DFT results

Compound  Space group  Case  Functional  Remark  Result
Cu2 Ge1 Mg1 Te4  No. 121  external pressure of 6 GPa  PET-OMat-S (machine-learned potential)  -  lowest optical phonon at the zone centre (negative if imaginary) 18.81 cm⁻¹
As1 Nb1 P1  No. 129  lattice fixed to that of HfAsP  PBEsol  -  phonon-limited resistivity at 300 K 44.9 μΩ cm
α″-Fe8N  -  -  r2SCAN  -  mean on site force constant (Fe) 185 N/m; mean on site force constant (N) 264 N/m
Ta-Nb-Mo compound TaNb14Mo  No. 123  -  r2SCAN  -  mean interband ε2 from 800 to 2500 nm 12
KNdS2 (potassium neodymium sulfide)  No. 166  fluorine dopant on a sulfur site (FS), at the allowed chemical potentials that minimize its formation energy  r2SCAN+rVV10 with HSE06 band edges  -  formation energy with Fermi level in mid gap -0.39 eV
Cr1 H8 N2 O4  No. 12  -  r2SCAN+rVV10  -  electron mass (at 5° from a) 2.7 m_e; electron mass (along b) 4.1 m_e; electron mass (at 5° from the normal to the ab plane) 5.0 m_e
Ta-Nb-Rh compound TaNb5Rh2  No. 115  -  r2SCAN  -  interband ε2 (3 eV) 19; interband ε2 (5 eV) 13
Ag2Mn3(P2O7)2  P-1  -  r2SCAN+U  -  bulk modulus 101 GPa
Na3AsSO3·7H2O  P21  -  r2SCAN  -  energy above hull 0.0 meV/atom; cohesive energy 3.64 eV/atom; density 2.00 g/cm³
P3 S1 Sr6  No. 14  -  r2SCAN+rVV10  -  resistivity times mean free path along worst axis 474 ×10⁻¹⁶ Ω m²; spin polarisation of current 48 %
BaAgMnSe3  P21/m  -  r2SCAN  -  magnetisation 0.31 T; spin polarisation at Fermi level 96 %
Ca(SCN)2·2H2O  No. 62  -  r2SCAN+rVV10 shifted to the HSE06 gap  -  refractive index at long wavelengths 1.79; electronic permittivity 3.22; refractive index at 589 nm 1.83; birefringence at long wavelengths 0.378; birefringence at 589 nm 0.416; Abbe number 28
Ba6HfO8 (barium hafnium oxide)  No. 225  -  HSE06  -  lowest optical phonon at the zone centre (negative if imaginary) 24.92 cm⁻¹
Pd-Au-Cu compound PdAuCu3  No. 15  -  r2SCAN  -  formation energy -0.10 eV per atom
Ba3YIrO6 (barium yttrium iridium oxide)  No. 167  -  r2SCAN  -  bulk modulus 111 GPa
Na4Sc3AlO8 (sodium scandium aluminum oxide)  No. 166  -  r2SCAN  -  formation energy -2.99 eV per atom
HgZn2Te3 (mercury zinc telluride)  No. 44  (132)-oriented surface  r2SCAN  -  surface energy 0.25 J/m²
Nb-Pd compound NbPd2  No. 71  -  r2SCAN  -  wavelength (dip in reflectance) 550 nm; reflectance (dip in reflectance) 51 %
Mg2 S1 Se1  No. 122  electrons as charge carriers  HSE06 + spin-orbit coupling  -  highest power factor over relaxation time (300 K) 2.0 ×10¹⁰ W/(m K² s); highest power factor over relaxation time (600 K) 10 ×10¹⁰ W/(m K² s); highest power factor over relaxation time (900 K) 25 ×10¹⁰ W/(m K² s)
Sr3Sn2VO9 (strontium tin vanadium oxide)  No. 12  -  r2SCAN+U  -  mean Bader charge (Sr) 1.64 e; mean Bader charge (Sn) 2.61 e; mean Bader charge (V) 2.25 e; mean Bader charge (O) -1.37 e
Cu2MgSiSeS3  Cm  N on S's site, site 2a at 0.89 0 0.73  r2SCAN with HSE06 band edges  further charges may be stable  unpaired electrons (charge 0) 1; unpaired electrons (charge -1) 0.00
Br3 I1  No. 2  lattice fixed to that of ICl3  HSE06+D3  -  calculated band gap 2.05 eV
SrCa2GaN  P4/mmm  -  r2SCAN+rVV10  -  interband ε2 (3 eV) 7.3; interband ε2 (5 eV) 3.4
K2 Li2 S1 Te1  No. 99  -  r2SCAN  -  calculated band gap 3.05 eV